compound & symmetry & system & functional & result \\
\hline
Mg7In12Ga & R-3, no. 148 & - & r²SCAN & energy above the convex hull 57 meV per atom; E_coh 2.24 eV/atom; density of states at the Fermi energy 0.42 per eV per atom; Sommerfeld parameter γ from the bare DOS at E_F 19.8 mJ/(mol K²); density ρ 5.63 g/cc \\
BaZnS2 & Pnma, no. 62 & - & r2SCAN+rVV10 & heat capacity at constant volume (50 K) 34.0 J/(mol K); heat capacity at constant volume (100 K) 64.4 J/(mol K); heat capacity at constant volume (200 K) 86.8 J/(mol K); heat capacity at constant volume (298 K) 93.6 J/(mol K); heat capacity at constant volume (600 K) 98.0 J/(mol K); heat capacity at constant volume (1000 K) 99.2 J/(mol K) \\
D019 Fe3Ga & - & +2% strain along the [0001] axis, no transverse cell relaxation & PBEsol+DMFT & electronic specific-heat coefficient γ 86.92 mJ/(mol K²) \\
Pd6Cu3Sn & P2_1/m, no. 11 & - & r²SCAN & energy above the convex hull 40 meV per atom; E_coh 4.19 eV/atom; density of states at the Fermi energy 0.34 per eV per atom; Sommerfeld parameter γ from the bare DOS at E_F 7.9 mJ/(mol K²); density ρ 10.9 g/cc; formation energy per atom including spin-orbit coupling -0.231 eV/atom \\